Simulation summary

compound & space group & method & remark & result \\
\hline
Mo-Pd compound MoPd12 & Im-3, No. 204 & PET-OMat-S (machine-learned potential) & - & volume of the unit cell 411.9 Å³; number of formula units Z 2 \\
bcc Ga & Im-3m, No. 229 & DFT-PBEsol & doubtful & volume of the conventional unit cell 36.21 Å³; number of atoms in the cell 2 \\
Nb3V2CN4 & R-3m, No. 166 & PET-OMat-S (machine-learned potential) & - & unit cell volume (hexagonal axes) 306.7 Å³; number of formula units Z 3 \\
SrEuMnO4 & I4mm & r²SCANh & - & unit cell volume (14 atoms) 179.2 Å³; volume per atom 12.80 Å³ \\